r2SCAN gives BaSO4 (I41/amd) a volume of the conventional unit cell of 346.1 Å³, a number of formula units Z of 4 and a volume per atom of 14.42 Å³. r2SCAN gives tetragonal Ba2CuSe3 (P4/nmm, #129) a volume of the conventional unit cell of 2110 Å³ and a number of formula units Z of 12. r2SCAN predicts that monoclinic Ag3In2GaSe6 (C2/m, #12) has a volume of the conventional unit cell (Z = 2) of 524.5 Å³. LDA+SOC predicts that trigonal SnGe5Se5Te (P3m1, #156) has a volume of the conventional unit cell (12 atoms) of 274.4 Å³. r2SCAN predicts that hexagonal Zr3Cu4Ge2 (P-62m, #189) has a volume of the conventional unit cell (9 atoms) of 142.3 Å³. PBEsol+D3(BJ) gives trigonal AgAlS2 (P3m1, #156) a volume of the conventional unit cell of 70.08 Å³ and a number of atoms in the cell of 4. SevenNet-0 (machine-learned potential) predicts that rhombohedral LiGaSe2 (R3m, #160) has a volume of the conventional unit cell (hexagonal axes) of 290.1 Å³ and a number of formula units Z of 3. r2SCAN+rVV10 gives monoclinic SrPbMnO4 (C2/m, #12) a volume of the conventional unit cell (Z = 4) of 362.6 Å³. r2SCAN gives monoclinic Li3SbO4 (C2/m, #12) a volume of the conventional unit cell of 149.6 Å³ and a number of formula units Z of 2. MACE-MPA-0 (machine-learned potential) predicts that monoclinic Zn4SnS6 (Cc, #9) has a volume of the conventional unit cell of 997.7 Å³, a number of atoms in the cell of 44 and a volume per atom of 22.68 Å³. r2SCAN gives AcMgTl2 (Fm-3m) a volume of the conventional unit cell of 475.0 Å³, a number of formula units Z of 4 and a volume per atom of 29.69 Å³. LDA gives cubic PbCrO3 (Pm-3m, #221) (remark: not the ground state) a volume of the conventional unit cell of 54.79 Å³ and a number of formula units Z of 1. SevenNet-0 (machine-learned potential) gives trigonal K2TiF6 (P-3m1, #164) a volume of the conventional unit cell of 140.5 Å³ and a number of atoms in the cell of 9. r2SCAN predicts that rhombohedral Li2RhF (R-3m, #166) has a volume of the conventional unit cell (hexagonal axes, Z = 3) of 126.5 Å³. PBE+D3(BJ) predicts that Ti2N2ClBr (Pmm2) has a volume of the conventional unit cell of 103.7 Å³ and a number of atoms in the cell of 6. rev-vdW-DF2 gives monoclinic BiCuO2 (P2_1/m, #11) a volume of the conventional unit cell of 131.2 Å³ and a number of atoms in the cell of 8.